1. SrMg6Ga2 (P4/mmm): r²SCAN plasma frequency 5.19 eV, rms Fermi velocity 8.28 ×10⁵ m/s, resistivity times mean free path 15.8 ×10⁻¹⁶ Ω m², lowest plasma frequency 4.95 eV, highest plasma frequency 5.31 eV, resistivity times mean free path along best axis 15.4 ×10⁻¹⁶ Ω m²
2. Ta3CrAl2C2 (P3m1): r²SCAN plasma frequency 3.53 eV, rms Fermi velocity 4.47 ×10⁵ m/s, resistivity times mean free path 19.8 ×10⁻¹⁶ Ω m², lowest plasma frequency 1.84 eV, highest plasma frequency 4.13 eV, resistivity times mean free path along best axis 15.2 ×10⁻¹⁶ Ω m²
3. Zr4CoNiAs2 (Pm): r²SCAN plasma frequency 2.15 eV, rms Fermi velocity 2.51 ×10⁵ m/s, resistivity times mean free path 28.6 ×10⁻¹⁶ Ω m², lowest plasma frequency 1.85 eV, highest plasma frequency 2.59 eV, resistivity times mean free path along best axis 21.1 ×10⁻¹⁶ Ω m²
4. Ca3Ni3Zn (Cmcm): r²SCAN plasma frequency 3.19 eV, rms Fermi velocity 3.87 ×10⁵ m/s, resistivity times mean free path 20.1 ×10⁻¹⁶ Ω m², lowest plasma frequency 3.01 eV, highest plasma frequency 3.46 eV, resistivity times mean free path along best axis 17.9 ×10⁻¹⁶ Ω m²
5. CrHfN (P4/nmm): r²SCAN plasma frequency 3.67 eV, rms Fermi velocity 3.79 ×10⁵ m/s, resistivity times mean free path 16.6 ×10⁻¹⁶ Ω m², lowest plasma frequency 1.13 eV, highest plasma frequency 4.42 eV, resistivity times mean free path along best axis 11.4 ×10⁻¹⁶ Ω m²
6. TaNb2Au (P4mm): r²SCAN plasma frequency 4.96 eV, rms Fermi velocity 4.54 ×10⁵ m/s, resistivity times mean free path 9.57 ×10⁻¹⁶ Ω m², lowest plasma frequency 4.83 eV, highest plasma frequency 5.22 eV, resistivity times mean free path along best axis 9.07 ×10⁻¹⁶ Ω m²
7. La2Ir3AuAs4 (P-4m2): r²SCAN plasma frequency 3.68 eV, rms Fermi velocity 4.40 ×10⁵ m/s, resistivity times mean free path 18.7 ×10⁻¹⁶ Ω m², lowest plasma frequency 2.88 eV, highest plasma frequency 4.02 eV, resistivity times mean free path along best axis 15.3 ×10⁻¹⁶ Ω m²
8. Zr2Co2Si (Cmmm): r²SCAN plasma frequency 2.83 eV, rms Fermi velocity 2.46 ×10⁵ m/s, resistivity times mean free path 17.7 ×10⁻¹⁶ Ω m², lowest plasma frequency 2.07 eV, highest plasma frequency 3.32 eV, resistivity times mean free path along best axis 13.2 ×10⁻¹⁶ Ω m²
9. BaYPd10 (Pmmm): r²SCAN plasma frequency 3.74 eV, rms Fermi velocity 3.20 ×10⁵ m/s, resistivity times mean free path 12.7 ×10⁻¹⁶ Ω m², lowest plasma frequency 2.83 eV, highest plasma frequency 4.61 eV, resistivity times mean free path along best axis 8.31 ×10⁻¹⁶ Ω m²
10. TiIrCuZn (F-43m): r²SCAN plasma frequency 4.75 eV, rms Fermi velocity 4.49 ×10⁵ m/s, resistivity times mean free path 10.1 ×10⁻¹⁶ Ω m²
11. La4AgAu3 (Pmm2): r²SCAN plasma frequency 3.62 eV, rms Fermi velocity 4.74 ×10⁵ m/s, resistivity times mean free path 18.8 ×10⁻¹⁶ Ω m², lowest plasma frequency 3.35 eV, highest plasma frequency 3.86 eV, resistivity times mean free path along best axis 16.5 ×10⁻¹⁶ Ω m²
12. Ca4Pd3Au (P4/mmm): r²SCAN plasma frequency 4.61 eV, rms Fermi velocity 8.05 ×10⁵ m/s, resistivity times mean free path 19.8 ×10⁻¹⁶ Ω m², lowest plasma frequency 4.59 eV, highest plasma frequency 4.63 eV, resistivity times mean free path along best axis 19.4 ×10⁻¹⁶ Ω m²